According to DFT-r2SCAN, taaffeite (Mg3BeAl8O16) has a 50 K vibrational entropy of 3 J/(mol K), a 100 K vibrational entropy of 31 J/(mol K), a 200 K vibrational entropy of 154 J/(mol K), a 298 K vibrational entropy of 305 J/(mol K), a 600 K vibrational entropy of 686 J/(mol K) and a 1000 K vibrational entropy of 1014 J/(mol K).
At the DFT-r2SCAN level, orthorhombic IrAsSe (space group Pca2_1) shows a 50 K vibrational entropy of 4.8 J/(mol K), a 100 K vibrational entropy of 22.2 J/(mol K), a 200 K vibrational entropy of 58.5 J/(mol K), a 298 K vibrational entropy of 84.9 J/(mol K), a 600 K vibrational entropy of 135.0 J/(mol K) and a 1000 K vibrational entropy of 172.5 J/(mol K).
At the DFT-r2SCAN level, tetragonal TbRh2Ge2 (space group I4/mmm) shows a 50 K vibrational entropy of 18.0 J/(mol K), a 100 K vibrational entropy of 58.5 J/(mol K), a 200 K vibrational entropy of 125.5 J/(mol K), a 298 K vibrational entropy of 171.0 J/(mol K), a 600 K vibrational entropy of 255.5 J/(mol K) and a 1000 K vibrational entropy of 318.5 J/(mol K).
According to r2SCAN+rVV10, Laves phase KBi2 has a 50 K vibrational entropy of 42.0 J/(mol K), a 100 K vibrational entropy of 85.2 J/(mol K), a 200 K vibrational entropy of 134.7 J/(mol K), a 298 K vibrational entropy of 164.1 J/(mol K), a 600 K vibrational entropy of 216.3 J/(mol K) and a 1000 K vibrational entropy of 254.4 J/(mol K).
According to DFT-r2SCAN, Tb2Sn2O7 (space group Fd-3m) has a 50 K vibrational entropy of 16 J/(mol K), a 100 K vibrational entropy of 59 J/(mol K), a 200 K vibrational entropy of 151 J/(mol K), a 298 K vibrational entropy of 228 J/(mol K), a 600 K vibrational entropy of 394 J/(mol K) and a 1000 K vibrational entropy of 528 J/(mol K).
According to DFT-r2SCAN, orthorhombic DyWB4 (space group Pbam) has a 50 K vibrational entropy of 4.2 J/(mol K), a 100 K vibrational entropy of 21.0 J/(mol K), a 200 K vibrational entropy of 56.4 J/(mol K), a 298 K vibrational entropy of 90.6 J/(mol K), a 600 K vibrational entropy of 172.2 J/(mol K) and a 1000 K vibrational entropy of 243.0 J/(mol K).
At the DFT-r2SCAN level, orthorhombic dinickel germanide (Ni2Ge) (space group Pnma) shows a 50 K vibrational entropy of 7.5 J/(mol K), a 100 K vibrational entropy of 28.5 J/(mol K), a 200 K vibrational entropy of 66.9 J/(mol K), a 298 K vibrational entropy of 93.6 J/(mol K), a 600 K vibrational entropy of 144.0 J/(mol K) and a 1000 K vibrational entropy of 181.8 J/(mol K).
At the r2SCAN+rVV10 level, orthorhombic K2LaCl5 (space group Pnma) shows a 50 K vibrational entropy of 41.6 J/(mol K), a 100 K vibrational entropy of 118.4 J/(mol K), a 200 K vibrational entropy of 234.4 J/(mol K), a 298 K vibrational entropy of 308.8 J/(mol K), a 600 K vibrational entropy of 445.6 J/(mol K) and a 1000 K vibrational entropy of 546.4 J/(mol K).
According to DFT-r2SCAN, Na2Si2O5 (space group P21/c) has a 50 K vibrational entropy of 8.1 J/(mol K), a 100 K vibrational entropy of 36.0 J/(mol K), a 200 K vibrational entropy of 99.9 J/(mol K), a 298 K vibrational entropy of 154.8 J/(mol K), a 600 K vibrational entropy of 279.0 J/(mol K) and a 1000 K vibrational entropy of 384.3 J/(mol K). Measurements on Na2Si2O5 (P21/c) find a standard entropy of 39.21 cal/(mol K) (β, 298 K, form stable up to 951 K).
At the DFT-r2SCAN level, BaB4Se7 (space group Pmn21) shows a 50 K vibrational entropy of 35 J/(mol K), a 100 K vibrational entropy of 108 J/(mol K), a 200 K vibrational entropy of 229 J/(mol K), a 298 K vibrational entropy of 320 J/(mol K), a 600 K vibrational entropy of 506 J/(mol K) and a 1000 K vibrational entropy of 654 J/(mol K).
According to DFT-r2SCAN, cubic V4SiSe8 (space group F-43m) has a 50 K vibrational entropy of 36 J/(mol K), a 100 K vibrational entropy of 130 J/(mol K), a 200 K vibrational entropy of 294 J/(mol K), a 298 K vibrational entropy of 410 J/(mol K), a 600 K vibrational entropy of 627 J/(mol K) and a 1000 K vibrational entropy of 790 J/(mol K).
At the r2SCAN+U level, monoclinic SrFe3(P2O7)2 (space group P2_1/c) shows a 50 K vibrational entropy of 20 J/(mol K), a 100 K vibrational entropy of 90 J/(mol K), a 200 K vibrational entropy of 240 J/(mol K), a 298 K vibrational entropy of 370 J/(mol K), a 600 K vibrational entropy of 667 J/(mol K) and a 1000 K vibrational entropy of 922 J/(mol K).
According to DFT-r2SCAN, cubic ZnBe3Te4 (space group P-43m) has a 50 K vibrational entropy of 30.4 J/(mol K), a 100 K vibrational entropy of 85.6 J/(mol K), a 200 K vibrational entropy of 174.4 J/(mol K), a 298 K vibrational entropy of 240.0 J/(mol K), a 600 K vibrational entropy of 368.8 J/(mol K) and a 1000 K vibrational entropy of 468.8 J/(mol K).
At the r2SCAN+rVV10 level, tetragonal Cd2SnSiAs4 (space group I-4) shows a 50 K vibrational entropy of 46.4 J/(mol K), a 100 K vibrational entropy of 114.4 J/(mol K), a 200 K vibrational entropy of 219.2 J/(mol K), a 298 K vibrational entropy of 290.4 J/(mol K), a 600 K vibrational entropy of 424.8 J/(mol K) and a 1000 K vibrational entropy of 525.6 J/(mol K).
According to DFT-r2SCAN, SrLaAlO4 (space group I4mm) has a 50 K vibrational entropy of 7.0 J/(mol K), a 100 K vibrational entropy of 32.2 J/(mol K), a 200 K vibrational entropy of 90.3 J/(mol K), a 298 K vibrational entropy of 140.7 J/(mol K), a 600 K vibrational entropy of 247.8 J/(mol K) and a 1000 K vibrational entropy of 333.2 J/(mol K).
According to DFT-r2SCAN, AgCuHgGeS4 (space group I-4) has a 50 K vibrational entropy of 55.2 J/(mol K), a 100 K vibrational entropy of 119.2 J/(mol K), a 200 K vibrational entropy of 220.0 J/(mol K), a 298 K vibrational entropy of 289.6 J/(mol K), a 600 K vibrational entropy of 423.2 J/(mol K) and a 1000 K vibrational entropy of 524.0 J/(mol K).
According to DFT-r2SCAN, tetragonal Fe4Al3Si (space group P4/mmm) has a 50 K vibrational entropy of 6.4 J/(mol K), a 100 K vibrational entropy of 35.2 J/(mol K), a 200 K vibrational entropy of 112.0 J/(mol K), a 298 K vibrational entropy of 176.0 J/(mol K), a 600 K vibrational entropy of 304.0 J/(mol K) and a 1000 K vibrational entropy of 404.0 J/(mol K).
According to DFT-r2SCAN, monoclinic K2CdP2O7 (space group C2/c) has a 50 K vibrational entropy of 25 J/(mol K), a 100 K vibrational entropy of 82 J/(mol K), a 200 K vibrational entropy of 182 J/(mol K), a 298 K vibrational entropy of 260 J/(mol K), a 600 K vibrational entropy of 428 J/(mol K) and a 1000 K vibrational entropy of 569 J/(mol K).
According to DFT-r2SCAN, rhombohedral lithium hexafluorotantalate (LiTaF6) (space group R-3) has a 50 K vibrational entropy of 22.4 J/(mol K), a 100 K vibrational entropy of 64.8 J/(mol K), a 200 K vibrational entropy of 142.4 J/(mol K), a 298 K vibrational entropy of 202.4 J/(mol K), a 600 K vibrational entropy of 325.6 J/(mol K) and a 1000 K vibrational entropy of 424.0 J/(mol K).
At the DFT-r2SCAN level, hexagonal scandium tellurite (Sc2(TeO3)3) (space group P6_3/m) shows a 50 K vibrational entropy of 36 J/(mol K), a 100 K vibrational entropy of 99 J/(mol K), a 200 K vibrational entropy of 221 J/(mol K), a 298 K vibrational entropy of 319 J/(mol K), a 600 K vibrational entropy of 529 J/(mol K) and a 1000 K vibrational entropy of 699 J/(mol K).
According to r2SCAN+rVV10, tetragonal BaCuAsS4 (space group I-4) has a 50 K vibrational entropy of 39.2 J/(mol K), a 100 K vibrational entropy of 95.2 J/(mol K), a 200 K vibrational entropy of 182.0 J/(mol K), a 298 K vibrational entropy of 243.6 J/(mol K), a 600 K vibrational entropy of 359.8 J/(mol K) and a 1000 K vibrational entropy of 447.3 J/(mol K).
According to DFT-r2SCAN, β-copper pyrovanadate (Cu2V2O7) has a 50 K vibrational entropy of 20 J/(mol K), a 100 K vibrational entropy of 64 J/(mol K), a 200 K vibrational entropy of 153 J/(mol K), a 298 K vibrational entropy of 226 J/(mol K), a 600 K vibrational entropy of 386 J/(mol K) and a 1000 K vibrational entropy of 517 J/(mol K).
At the r2SCAN+U level, trigonal Ba3MnRu2O9 (space group P-3m1) shows a 50 K vibrational entropy of 24 J/(mol K), a 100 K vibrational entropy of 94 J/(mol K), a 200 K vibrational entropy of 237 J/(mol K), a 298 K vibrational entropy of 351 J/(mol K), a 600 K vibrational entropy of 585 J/(mol K) and a 1000 K vibrational entropy of 770 J/(mol K).
At the DFT-r2SCAN level, rhombohedral Ba4Nb2TeO12 (space group R3m) shows a 50 K vibrational entropy of 38 J/(mol K), a 100 K vibrational entropy of 131 J/(mol K), a 200 K vibrational entropy of 306 J/(mol K), a 298 K vibrational entropy of 446 J/(mol K), a 600 K vibrational entropy of 737 J/(mol K) and a 1000 K vibrational entropy of 971 J/(mol K).